{"formula": "ordered Mg₀.₇₅Cd₀.₂₅S", "sg": "P4̄3m", "xc": "DFT-r2SCAN", "unit cell volume (8 atoms) [Å³]": 186.0, "volume per atom [Å³]": 23.25}
{"formula": "Fe₁₃Ge₂", "sg": "P1̄", "xc": "DFT-r2SCAN", "cell volume V (Z = 1) [Å³]": 179.2}
{"formula": "PdAu₈Zn₂", "sg": "C2/m", "xc": "DFT-r2SCAN", "volume of the unit cell (22 atoms) [Å³]": 365.6}
{"formula": "SnGeO4", "sg": "Pmn21", "xc": "rigid-ion Morse (force field)", "unit cell volume [Å³]": 127.7, "number of formula units Z": 2}
{"formula": "Mn3Co4Ge", "sg": "Fmmm", "xc": "DFT-r2SCAN", "unit-cell volume (32 atoms) [Å³]": 367.9, "volume per atom [Å³]": 11.50}
{"formula": "Sr₃Bi₂O", "sg": "Cmcm", "xc": "DFT-r2SCAN", "cell volume V [Å³]": 746.9, "number of formula units Z": 4}
{"formula": "LiIrPtGa4", "sg": "P4/mmm", "xc": "DFT-r2SCAN", "unit cell volume (Z = 1) [Å³]": 107.5}
{"formula": "Ba₂RhTaSe₆", "sg": "P3̄m1", "xc": "DFT-r2SCAN", "conventional cell volume (10 atoms) [Å³]": 264.5, "volume per atom [Å³]": 26.45}
{"formula": "Pt₂RhAuZn₂", "sg": "I4/mmm", "xc": "PET-OMAD-S (machine-learned potential)", "cell volume (Z = 4) [Å³]": 343.8}
{"formula": "Sr2Ag2ZrSe2S3", "sg": "C2/m", "xc": "SevenNet-0+D3(BJ) (machine-learned potential)", "cell volume (Z = 2) [Å³]": 458.7}
{"formula": "Ni₄Rh", "sg": "I4/m", "xc": "SevenNet-l3i5 (machine-learned potential)", "unit cell volume [Å³]": 117.0, "number of formula units Z": 2}
{"formula": "SnS₂", "sg": "Fd3̄m", "xc": "MACE-MPA-0 (machine-learned potential)", "cell volume [Å³]": 1145, "number of atoms in the cell": 48}
{"formula": "Pb₂TeO₅", "sg": "C2/c", "xc": "r²SCAN+rVV10", "unit-cell volume [Å³]": 465.9, "number of formula units Z": 4, "volume per atom [Å³]": 14.56}
{"formula": "RbCH₄(HF₂)", "sg": "Cmc2₁", "xc": "r²SCAN+D3", "cell volume V [Å³]": 394.2, "number of atoms in the cell": 36}
{"formula": "HfAl₂Si", "sg": "Cmcm", "xc": "DFT-PBEsol", "cell volume V (16 atoms) [Å³]": 260.0}
{"formula": "ScZr₃O", "sg": "Pm3̄m", "xc": "DFT-PBEsol", "unit cell volume [Å³]": 91.01, "number of atoms in the cell": 5}
{"formula": "LuZrSb", "sg": "P4/nmm", "xc": "DFT-PBE", "unit cell volume [Å³]": 147.6, "number of formula units Z": 2, "volume per atom [Å³]": 24.60}
{"formula": "NaRa2IO6", "sg": "R-3m", "xc": "DFT-r2SCAN", "volume of the conventional unit cell (hexagonal axes, Z = 6) [Å³]": 930.6, "volume per atom [Å³]": 15.51}
{"formula": "NaReO4", "sg": "I41/a", "xc": "WC", "cell volume (Z = 4) [Å³]": 329.7, "volume per atom [Å³]": 13.74}
{"formula": "Se₅S", "sg": "C2", "xc": "PBE+D3(BJ)", "unit cell volume (Z = 2) [Å³]": 290.5, "volume per atom [Å³]": 24.21}
{"formula": "LaIn₂Sn", "sg": "P4/mmm", "xc": "DFT-PBE", "cell volume V [Å³]": 110.7, "number of atoms in the cell": 4}
{"formula": "double perovskite Cs₂InSbCl₆", "xc": "r²SCAN+rVV10", "cell volume V [Å³]": 1354, "number of formula units Z": 4}
{"formula": "Ba₂MnO₄", "sg": "I4/mmm", "xc": "DFT-r2SCAN", "conventional cell volume (14 atoms) [Å³]": 206.6}
{"formula": "K₂PdAs₂", "sg": "Cmcm", "xc": "DFT-r2SCAN", "unit cell volume (20 atoms) [Å³]": 536.6, "volume per atom [Å³]": 26.83}